Calculated properties

Sr3Fe2VO8 in P1
functional: PBE+U
remark: another spin order may be lower
total magnetic moment: 4.00 μB/formula unit

monoclinic LiCuTa2S4 in P21/m
functional: DFT (r2SCAN)
magnetic moment per formula unit: 0.00 μB

tetragonal ScZrAu<sub>2</sub> in P4/mmm, No. 123
functional: DFT (r2SCAN)
net moment: 0.00 μB/formula unit

monoclinic V<sub>2</sub>Sn<sub>3</sub>S<sub>10</sub> in C2/m, No. 12
functional: r2SCAN+D3(BJ)
remark: another spin order may be lower
magnetic moment: 2.00 μB per formula unit

cubic FeNiAl<sub>2</sub> in Fm-3m, No. 225
functional: WC
total spin moment per formula unit: 0.35 μB

orthorhombic BiAlMoO<sub>6</sub> in Pna2<sub>1</sub>, No. 33
functional: r2SCAN+U
net moment: 0.00 μB/formula unit

monoclinic La<sub>5</sub>Se<sub>2</sub>S<sub>5</sub> in C2/m, No. 12
functional: DFT (PBEsol)
total magnetic moment per formula unit: 0.00 μ_B

RuAlCl6 in R-3m
functional: hybrid DFT (HSE06)
remark: not the ground state
total spin moment: 0.00 μB per formula unit

tetragonal Cs<sub>2</sub>PdBr<sub>6</sub> (cesium hexabromopalladate(IV)) in I4/mmm, No. 139
functional: r2SCAN+rVV10
magnetic moment: 0.00 μB per formula unit

hexagonal ScMnB<sub>2</sub> in P6<sub>3</sub>/mmc, No. 194
functional: DFT (PBE)
M<sub>tot</sub>: 0.00 μB per formula unit

Cs3Cr2F12 in Cm
functional: r2SCAN+U
remark: the magnetic order is undecided
magnetic moment per formula unit: 0.00 μB

InMoSbO6 in P42nm
functional: DFT (r2SCAN)
net moment per formula unit: 0.00 μB